DFT results

CaTiPb2O6 [No. 99], under biaxial strain of +1.5% in the (001) plane / GW (G0W0@PBE) / calculated minimum direct energy gap: 2.363 eV
dzharkenite (iron diselenide), I at the Se position (I_Se) / HSE06 / (+1/0) level relative to the valence band maximum: 1.57 eV / (+1/0) level's depth below the conduction band minimum: 0.01 eV